Computed values

| crystal | symmetry | case | functional | remark | result | measured |
|---|---|---|---|---|---|---|
| Sr2AuAl intermetallic | P21/m, No. 11 | - | r2SCAN meta-GGA | - | average QTAIM charge of Sr 1.30 e; average QTAIM charge of Au -2.31 e; average QTAIM charge of Al -0.28 e | - |
| calcium cobalt silicide CaCoSi | P4/nmm, No. 129 | (100) facet, film 9.7 angstroms in thickness | DFT (PBEsol) | - | mean density of states in a window of roughly ±0.2 eV centred on EF 0.792 states/eV per atom | - |
| cubic potassium aluminate | - | - | r2SCAN meta-GGA | - | density 2.56 g/cm³; formation energy with respect to competing phases 78 meV atom⁻¹ | - |
| Sr2NiPdIn4 | Amm2 | - | r2SCAN meta-GGA | - | average QTAIM charge of Sr 1.34 e; average QTAIM charge of Ni -0.74 e; average QTAIM charge of Pd -1.07 e; average QTAIM charge of In -0.22 e | - |
| V7Fe intermetallic | I4/mmm, No. 139 | - | r2SCAN meta-GGA | - | modulus of elasticity in shear 43.9 GPa; Young modulus 121 GPa; transverse contraction ratio 0.37; density 6.67 g/cm³; bulk modulus (K) 157 GPa; AU 1.9 | - |
| MgSO4 | Pnma | - | r2SCAN meta-GGA | - | 1D u_rms(Mg) at 0 K 0.053 Å; 1D u_rms(S) at 0 K 0.041 Å; 1D u_rms(O) at 0 K 0.059 Å | - |
| CsIrHF6 | P1, No. 1 | - | r2SCAN meta-GGA | - | volume 17 Å3/atom | - |
| HfPtSSe3 | Pm | - | r2SCAN+D3(BJ) | - | volume 22 Å3/atom | - |
| TaW2Mo intermetallic | Immm, No. 71 | - | MS-PBEl | - | volume 16 Å3/atom | - |
| Sr6Pd2Pt intermetallic | Pnnm, No. 58 | - | r2SCAN meta-GGA | - | ρλ figure of merit along the worst transport axis 83.5 ×10⁻¹⁶ Ω m² | - |
| UHCl2 | P63/mmc, No. 194 | - | r2SCAN+rVV10 | - | calculated smallest direct gap 1.25 eV | - |
| strontium tin sulfide Sr2SnS4 | Ama2, No. 40 | - | r2SCAN meta-GGA | - | magnetization M 0.0 μ_B/atom | - |
| ordered W0.75Mo0.25 | Fm-3m, No. 225 | substitutional Ta on the W site (Ta_W) (next to 8 W), 1-in-24 replacement | BEEF-vdW | doubtful: it includes the strain energy of another functional's geometry | energy of substitution -0.4 eV | - |
| nickel(III) phosphate (NiPO4) | Pna21, No. 33 | - | r2SCAN+U | - | energy offset ΔE to the next same-spin valence band 0.00 eV | - |
| cesium dithionate (Cs2S2O6) | P63mc, No. 186 | - | r2SCAN meta-GGA | - | modulus of elasticity in shear 8.3 GPa; Young modulus 20.9 GPa; transverse contraction ratio 0.26; density 3.47 g/cm³; bulk modulus (K) 13.1 GPa; AU 0.50 | Cs2S2O6 (hexagonal K1_2, P6322): density 3.49 g/cm³; Cs2S2O6 (hexagonal): shear modulus 7.66 GPa (293 K, Hill average of single-crystal constants, optical), bulk modulus 14.97 GPa (293 K, adiabatic, Hill average of single-crystal constants, optical) |
| Co2B | Fddd | (111) surface, ending in Co over 2 Co | r2SCAN meta-GGA | - | outward displacement of the outermost Co atoms relative to the slab centre -0.23 Å | - |